{"formula": "Sc2Co2Si", "sg": "No. 71", "xc": "r2SCAN", "shear modulus G [GPa]": 56.1, "Young's modulus of elasticity [GPa]": 146, "Poisson's ratio σ": 0.30, "mass per unit volume [g/cm^3]": 5.13, "B [GPa]": 121, "elastic anisotropy (universal index)": 0.70}
{"formula": "As2Po", "sg": "No. 164", "xc": "r²SCAN+rVV10", "ΔH_f [eV atom⁻¹]": 0.10}
{"formula": "HfNI on In2Se3-oct", "xc": "r²SCAN+rVV10", "remark": "unreliable, as it has next to no gap", "interlayer adhesion energy [meV/Å²]": 15.1, "van der Waals gap [Å]": 3.64}
{"formula": "In3Al5P6As2", "sg": "R3m", "xc": "PET-OMAD-S (machine-learned potential)", "incompressibility [GPa]": 71}
{"formula": "CdAs2O6 (cadmium metaarsenate)", "sg": "No. 162", "xc": "HSE06", "ε_∞": 3.59, "RI": 1.90, "Δn": 0.136, "reflectance R (hν < E_g)": 0.096, "electronic contribution to the polarizability [Å³ per formula unit]": 11.0}
{"formula": "21H-SiC", "sg": "P3m1", "case": "at 600 K", "xc": "r2SCAN", "lattice component of thermal conductivity (κ_l) [W/m-K]": 150, "lattice thermal conductivity κ_pure of isotopically pure material [W/m-K]": 150, "phonon thermal conductivity κ_ph in grains of size 100 nm [W/m-K]": 61, "phonon thermal diffusivity D_ph [mm²/s]": 44, "volumetric heat capacity at constant volume [MJ/(m³ K)]": 3.33, "heat-capacity-weighted mean anharmonic linewidth relative to frequency (%)": 0.38}
{"formula": "MoIr2Al", "sg": "No. 123", "case": "Mn replacing Ir, 1 in 16", "xc": "r²SCAN+SOC", "average DOS within approximately ±0.4 eV of the Fermi level [states/eV per atom]": 0.370}
{"formula": "K2HfF4BrCl", "sg": "Cm", "case": "at 3 GPa", "xc": "PBEsol", "ε_s": 7.2}
{"formula": "Ca3CoRhO6", "sg": "No. 15", "xc": "r²SCAN+U", "m_e* [m_0]": 8.40}
{"formula": "CuP4O11", "sg": "P-1", "xc": "HSE06", "computed electronic band gap [eV]": 4.71}
{"formula": "ordered Ba0.25Ca0.75Se", "sg": "No. 194", "xc": "r²SCAN+rVV10", "mean Ba Bader volume [Å3]": 27.7, "mean Ca Bader volume [Å3]": 14.0, "mean Se Bader volume [Å3]": 38.6}
{"formula": "Rh2Cu3", "sg": "No. 166", "case": "+0.5% biaxial strain in the (0001) plane", "xc": "HSE06", "average DOS within approximately ±0.2 eV of the Fermi level [states/eV per atom]": 0.584, "strain energy [meV per atom]": 0.669, "avg. in-plane stress (+ = tension) [GPa]": 1.676}